Simulation summary

compound	space group	theory	remark	result
wurtzite-derived Zn₃MoN₄	-	r²SCAN	-	maximum e33 over all directions 0.65 C m⁻²; piezoelectric coefficient d33 maximized over crystal orientation 3.8 pC/N; maximum piezoelectric strain constant in shear 5.3 pC/N; absolute value of the hydrostatic piezoelectric charge coefficient 0.1 pC/N; longitudinal g_max 27.2 mV m/N; max. thickness-mode k² 1.1 %
MgHgSe₂	P4̄m2, No. 115	GGA-PBEsol	-	lowest zone-center optical phonon frequency (negative if imaginary) 35.80 cm-1; lattice thermal conductivity (κxx + κyy + κzz)/3 at room temperature 1.956 W/m-K; basal-plane (⊥ c) lattice thermal conductivity at room temperature 2.149 W/m-K; κL,c(300 K) 1.570 W/m-K; κl,avg (300 K, no isotope scattering) 1.976 W/m-K
C₁₂H₁₀Ho₂O₁₆	P1̄, No. 2	r2SCAN+rVV10	4f levels left out	calculated lowest direct bandgap 3.68 eV
Ag4RhCu	I422	AM05	doubtful: it includes the strain energy of another functional's geometry	heat of formation 0.29 eV per atom